Simulation summary

InAlTe3 (space group Cc, #9) by r2SCAN and r2SCAN+rVV10 → refractive index n for polarisation along θ = 71° from z, φ = 0° from x 2.807, nb 2.850, refractive index n for polarisation along θ = 19° from z, φ = 180° from x 2.951
CaIn2O4 (space group Fd-3m, #227), In-on-Ca antisite (InCa), in the growth that favours it most by r2SCAN with HSE06 band edges (remark: further charges may be stable) → formation energy in the +1 charge state with the Fermi level at the valence band maximum -3.03 eV
R-3m Sb(0001) on Cm AlGa3N4(010) [wurtzite (11-20)] by r2SCAN+rVV10 (remark: this method failed a lab check: work of separation) → work of separation per unit area 0.598 J/m²
amorphous Zr0.5Bi0.25W0.25O2.125 by r2SCAN+rVV10 (remark: a learned potential made the glass; this method failed its lab check; its conductivities tend to be low) → vibrational thermal conductivity at 600 K in the Allen–Feldman model 0.766 W/m·K
Y3Mg2Ir2PdZn (space group Amm2, #38) by r²SCAN → average QTAIM atomic volume of Y 15.6 Å3, average QTAIM atomic volume of Mg 7.1 Å3, average QTAIM atomic volume of Ir 34.7 Å3, average QTAIM atomic volume of Pd 33.5 Å3, average QTAIM atomic volume of Zn 17.4 Å3
Sm2Bi2Ti3O12 (space group I4/mmm, #139) by r²SCAN → V/N 12.4 A^3/atom
MgScSi6 (space group P4/mmm, #123) by HSE (remark: doubtful: it includes the strain energy of another functional's geometry) → E_f 0.11 eV per atom
Cs3Pr2PmS6 (space group C2/m), Pm on Pr's site by r2SCAN+rVV10 with HSE06 band edges → N_unpaired (excluding 4f, q = +2) 0.00, N_unpaired (excluding 4f, q = +1) 1, N_unpaired (excluding 4f, q = 0) 0.00
YFeF6 (space group C2/m), (100) surface, 10.5 Å film by HISS → surface IP 11.65 eV
zinc blende ZnSe, migration of the In interstitial, 1+ charge state by r²SCAN → Em (3D) 0.48 eV
YGa4ScN6 (space group P3m1, #156) by HSE → theoretical Eg (direct) 3.053 eV, hole conductivity effective mass (directional harmonic mean) 0.656 m₀
Ba3Ag4Ge2 (space group C2/m, #12) by r²SCAN → plasma energy 2.43 eV, rms Fermi velocity ⟨v_F²⟩^(1/2) 3.76 ×10⁵ m/s, bulk resistivity × electron mean free path 35.2 ×10⁻¹⁶ Ω m², lowest free-carrier plasma energy 0.94 eV, Drude plasma energy (maximum over directions) 2.90 eV, resistivity scaling figure of merit ρλ for the best axis 25.1 ×10⁻¹⁶ Ω m²
Mn2CoIr9 (space group P4/mmm, #123) by r²SCAN → highest spin moment in any atom-centred sphere 3.41 μB
(100)-oriented ScSi surface (space group Pnma, #62), Sc-terminated, with Si beneath by r²SCAN → half the trace of the surface stress tensor (tensile positive) 0.1 N/m
BaBOF3 (space group P21/c, #14), p-type transport by r2SCAN with spin–orbit coupling (remark: The holes are so heavy that they may hop rather than move in bands, which the calculation assumes) → thermopower S with 1e+18 carriers/cm³ at 900 K 824 μV K⁻¹, thermopower S with 1e+19 carriers/cm³ at 900 K 625 μV K⁻¹, thermopower S with 1e+20 carriers/cm³ at 900 K 427 μV K⁻¹, thermopower S with 1e+21 carriers/cm³ at 900 K 229 μV K⁻¹
SrLuSi4N7 (space group P63mc) by r²SCAN → ab-plane hole mass 6.2 m₀, hole effective mass along the c axis 0.80 m₀
BaSrPd2Ga2 (space group P-3m1, #164) by r²SCAN → absorption cross section per unit volume of a small sphere in water from 400 to 700 nm 34 μm²/μm³, absorption cross section per unit volume of a small sphere in water from 700 to 1350 nm 7.9 μm²/μm³
Y4BSe3 (space group Cmmm, #65) by r²SCAN → second-order elastic constant C11 145 GPa, second-order elastic constant C12 35.5 GPa, second-order elastic constant C13 62.4 GPa, second-order elastic constant C22 169 GPa, second-order elastic constant C23 28.2 GPa, second-order elastic constant C33 156 GPa
C8H8BrNO2 (space group P21, #4) by r2SCAN+rVV10 → number of electrons in occupied 2p states per C atom 2.7, carbon 2p band centre (filled states only, valence band top at zero) -5.61 eV, number of electrons in occupied 1s states per H atom 0.6, hydrogen 1s band centre (filled states only, valence band top at zero) -6.50 eV, number of electrons in occupied 2p states per O atom 4.4, oxygen 2p band centre (filled states only, valence band top at zero) -4.74 eV
Cd2ZnSe3 (space group Imm2, #44), Na in an interstitial position (Na_i) by a hydrogen-like model (on r2SCAN+rVV10's band mass) (remark: a hydrogen-like estimate) → donor ionisation energy EC − ED calculated with DD-RSH-CAM 0.02 eV, DD-RSH-CAM depth of the defect's deepest level from the nearer band edge 0.02 eV
VSnPtSe6 (space group Cm), no spin by rVV10 → DOS near EF (about ±0.4 eV) 0.595 states/eV per atom, energy relative to the ferromagnetically initialized configuration 133.9 meV per V atom
Ti2Co2Ir2ZnIn (space group P-4m2) by r²SCAN → highest spin moment in any atom-centred sphere 1.42 μB, mean spin-splitting energy over the uppermost 1 eV of the occupied bands 0.067 eV, average spin splitting within 1 eV above the conduction band minimum 0.11 eV, maximum current spin polarization 6 %, altermagnetic stabilisation energy, min E_other − min EAM 0.8 meV per magnetic atom
Re2P in contact with β-Ga2O3 (001) by r2SCAN with HSE06 band edges (remark: this method failed its lab check) → electron Schottky barrier 0.65 eV, hole Schottky barrier 3.53 eV
SrLaMg2 (space group Fm-3m, #225) by r²SCAN → CIE 1976 lightness 82, CIE 1976 a* coordinate -7, color parameter b* 17, chroma (C*ab) 18
rock salt PbSe, F-on-Se substitution (FSe), in the growth that favours it most by r2SCAN+rVV10 with HSE06 band edges (remark: further charges may be stable) → formation energy in the +1 charge state with the Fermi level at the valence band maximum 0.29 eV, formation energy in the 0 charge state with the Fermi level at the valence band maximum 1.01 eV
epsilon-Bi2O3 by r²SCAN → calculated density 8.51 g/cc, ΔE vs. competing phases -40 meV atom⁻¹, energy of cohesion 3.90 eV per atom; vs observed: Bi2O3 (P21/c): cohesive energy 1735.6 kJ/mol (298 K, enthalpy of atomisation at 298.15 K); Bi2O3 (α, P21/c): density 9.39 g/cm³
OsTe2 (space group Pnnm), F on Te's site by r2SCAN with HSE06 band edges (remark: further charges may be stable) → N_unpaired (q = +1) 0.00, N_unpaired (q = 0) 1, N_unpaired (q = -1) 0.00
Ga3AlN4 (space group Cm, #8) by r²SCAN → hole effective mass along b 1.4 m₀, hole effective mass mh* at 9° from the (001) normal 1.8 m₀, hole mass 9° off the a-axis 2.0 m₀
Mg8Pt4Pd2LiZn (space group P2/m, #10) by PET-MAD-S 1.6 (machine-learned potential) → E_f -0.73 eV per atom
BaMg2InGa (space group I4mm) by r²SCAN → wavelength of the dip in reflectivity 430 nm, reflectivity at the dip wavelength 42 %
orthorhombic Ge2ON2 (110)/cubic Si (110) junction by r2SCAN+rVV10 with HSE06 band edges → valence-band edge of Ge2ON2 above that of Si -2.51 eV, conduction-band edge of Ge2ON2 above that of Si 0.832 eV
MgZnS2 (space group Pna21), temperature: 300 by Boltzmann equation in r2SCAN → r²SCAN-calculated mean κph at room temperature 12.6 W/m·K, lattice thermal conductivity along the least conductive direction at room temperature (BTE, r2SCAN) 11.76 W/m·K, ratio of maximum to minimum directional lattice thermal conductivity at room temperature from the Boltzmann transport equation with the r2SCAN functional 1.14, ⟨Γ/ω⟩ (phonon BTE, r2SCAN, 300 K) 1.05 %, fractional contribution of intermode tunnelling to κph at room temperature from the phonon Boltzmann equation in r2SCAN 1.42 %